compound; space group; functional; unit cell volume [Å³]; number of formula units Z; volume per atom [Å³]
Co2NiRuSi8; #25; GFN1-xTB (tight binding); 174.7; 1; 14.56